DFT results

TlBa2NbO6 (space group I4/m) by DFT-r2SCAN -> net moment 0.00 μB/formula unit
Ti3Pt (space group Pm-3n) by DFT-r2SCAN -> net moment 0.5 μB/formula unit
MgCoMn3O8 (space group P63mc) by PBEsol+SOC (remark: not the ground state) -> net moment 12.00 μB/formula unit
CuCrHfSe4 (space group P2/m) by SCAN (remark: another spin order may be lower) -> net moment 3.00 μB/formula unit
CrI2 (chromium(II) iodide) (space group Cmc2_1) by DFT (LDA) (remark: doubtful; other calculations of this phase find no net moment) -> net moment 4.00 μB/formula unit
Cs2CuF6 (space group I4/mmm) by r²SCAN+rVV10 -> net moment 1.00 μB/formula unit
HoNi2Ge2 (space group I4/mmm) by DFT-r2SCAN (remark: 4f moments left out) -> net moment 0.00 μB/formula unit
Na3BS3 (sodium orthothioborate) (space group P321) by DFT-PBE -> net moment 0.00 μB/formula unit
MgCu3Au4 (space group I4/mmm) by DFT-r2SCAN -> net moment 0.00 μB/formula unit
Sr2CrCl6 (space group C2/m) by r²SCAN+rVV10 -> net moment 0.00 μB/formula unit
MnCu2Ga (space group P4/mmm) by DFT-r2SCAN (remark: not the ground state) -> net moment 3.61 μB/formula unit
GaAlSe3 (space group Cc) by DFT-r2SCAN -> net moment 0.00 μB/formula unit
CaLaPtGe (space group Amm2) by DFT-r2SCAN -> net moment 0.00 μB/formula unit
zircon-type yttrium chromate(V) by vdW-DF2 -> net moment 1.00 μB/formula unit
A15 niobium-germanium (space group Pm-3n) by SCAN -> net moment 0.00 μB/formula unit
Ca2RhO4 (space group Cmce) by rSCAN -> net moment 1.00 μB/formula unit